Computed values

[PBEsol] cubic K₃Li (Fm3̄m): volume of the unit cell = 880.9 Å³, number of atoms in the cell = 16
[r2SCANh] tetragonal Zn₁₀Si₉As₁₂P₄Te₄ (I4̄): cell volume V (78 atoms) = 1721 Å³, volume per atom = 22.06 Å³
[PET-MAD-S 1.6 (machine-learned potential)] tetragonal AcSBr (P4/nmm): volume of the unit cell (Z = 2) = 188.3 Å³
[PBE] orthorhombic In₂NP (Pmc2₁): volume of the conventional unit cell (Z = 2) = 166.1 Å³
[HSE06] AgCdAlTe3 (Cm): unit-cell volume (Z = 2) = 388.2 Å³
[r2SCAN] trigonal Ni₃V₂S₆ (P3̄1m): cell volume V = 167.3 Å³, number of atoms in the cell = 11
[PBE] orthorhombic UPtSb (Imm2): volume of the unit cell = 274.2 Å³, number of formula units Z = 4
[PBEsol] tetragonal Sr₃Pb₂O₇ (I4/mmm): unit cell volume = 374.3 Å³, number of atoms in the cell = 24, volume per atom = 15.60 Å³
[HSE06] monoclinic K₃Y₂LuTe₆ (C2/m): volume of the conventional unit cell (24 atoms) = 848.6 Å³, volume per atom = 35.36 Å³
[PBEsol+D3(BJ)-ATM] monoclinic copper iodide (C2/m): unit cell volume = 215.1 Å³, number of formula units Z = 4
[r2SCAN+rVV10] monoclinic Pb₂PuI₆ (C2/m): cell volume V (18 atoms) = 763.9 Å³
[MS0] tetragonal BaAg₂InSe₄ (I4̄2m): unit cell volume = 439.9 Å³, number of atoms in the cell = 16
[r2SCAN] monoclinic vanadyl arsenate (P2₁/c): cell volume = 340.5 Å³, number of formula units Z = 4
[PBEsol] orthorhombic Cd₃S₂Te (Imm2): unit cell volume = 330.3 Å³, number of atoms in the cell = 12
[PET-OMAD-S (machine-learned potential)] TaMo3C2N2 (P-6m2): cell volume (Z = 1) = 81.88 Å³
[r2SCAN] orthorhombic ZrNiSi₃ (Cmmm): unit cell volume (Z = 4) = 299.0 Å³, volume per atom = 14.95 Å³